Calculations on Ag$_2$CuNi [Cmmm] ((1,1) superlattice) with PET-OMat-S (machine-learned potential) yield a θ$_D$^el of 268.9 K.

Calculations on AuBiTe [C2/c] with r²SCAN yield a θ$_D$^el of 143.8 K.

Calculations on VRh [P4/mmm] with HSE yield a θ$_D$^el of 447.3 K.

Calculations on SrAl$_2$S$_4$ [I422] with r²SCAN yield a θ$_D$^el of 353.0 K.